DFT results

At the r2SCAN level, Nb₃N₂ (No. 167) shows a phonon MFP at 50% of cumulative κL at 300 K from the Boltzmann transport equation with r2SCAN of 110.1 nm, a four-phonon scattering fraction for heat-carrying modes at 300 K from the Boltzmann transport equation with r2SCAN of 11.1 % and a r2SCAN gain in phonon thermal conductivity at 300 K with all elements monoisotopic of 0.08 %.
According to r2SCAN, hübnerite (MnWO₄) has a phonon MFP at 50% of cumulative κL at 300 K from the Boltzmann transport equation with r2SCAN of 21.5 nm and a four-phonon scattering fraction for heat-carrying modes at 300 K from the Boltzmann transport equation with r2SCAN of 5.0 %.
According to r2SCAN, Cs10Mo6N15 (R-3c) has a phonon MFP at 50% of cumulative κL at 300 K from the Boltzmann transport equation with r2SCAN of 2.1 nm and a four-phonon scattering fraction for heat-carrying modes at 300 K from the Boltzmann transport equation with r2SCAN of 18.3 %.